According to r2SCAN+rVV10, Bi$_{2}$MnTe$_{4}$ (space group R-3m) has a thermal expansion at 300 K (a) of 14.3 ppm/K, a thermal expansion at 300 K (b) of 14.3 ppm/K and a thermal expansion at 300 K (c) of 15.9 ppm/K.
According to r2SCAN, Na$_{2}$PtH$_{4}$ (space group I4/mmm) has a thermal expansion at 300 K (a) of 36.0 ppm/K, a thermal expansion at 300 K (b) of 36.0 ppm/K and a thermal expansion at 300 K (c) of 50.0 ppm/K.
According to r2SCAN+rVV10, CdSnP$_{2}$ chalcopyrite has a thermal expansion at 300 K (a) of 5.3 ppm/K, a thermal expansion at 300 K (b) of 5.3 ppm/K and a thermal expansion at 300 K (c) of 3.2 ppm/K.
At the r2SCAN level, tetragonal ZrO$_{2}$ shows a thermal expansion at 300 K (a) of 9.0 ppm/K, a thermal expansion at 300 K (b) of 9.0 ppm/K and a thermal expansion at 300 K (c) of 14.0 ppm/K. Measurements on it find a linear thermal expansion coefficient of 10 10⁻⁶/K (tetragonal (Y-TZP), ceramic, yttria-stabilised) and a linear thermal expansion coefficient of 11.4 10⁻⁶/K (tetragonal, along c, yttria-stabilised).